DFT-HSE06 run on triclinic Hf3Lu4O12 (1 0 0) surface (P-1, triclinic), 12.0 Å thick layer finished: surface IP = 6.58 eV
DFT-r2SCAN run on triclinic Ag2RuLa8C (P-1, triclinic), Mössbauer signal from 99Ru nuclei finished: isomeric shift of ruthenium referred to Ru metal = 0.48 mm/s
r2SCAN with HSE06 band edges run on tetragonal aluminum sulfide, Ti_Al center, 16h position, fractional coordinates 0, 0.02, 0.67 finished: ZPL energy for electron capture by the +1 charge state = 1.30 eV, reorganisation energy λ for electron capture by a centre of charge +1 = 0.38 eV, average phonon energy for electron capture in charge state +1 = 45 meV, lower bound on the Huang–Rhys factor S for electron capture in charge state +1 = 8.4, classical electron capture barrier for charge state +1 = 0.56 eV, emission peak energy for radiative electron capture in charge state +1 = 0.92 eV
HSE06+D3(BJ) run on ScSBr (C2/m) finished: formation enthalpy = -2.10 eV atom⁻¹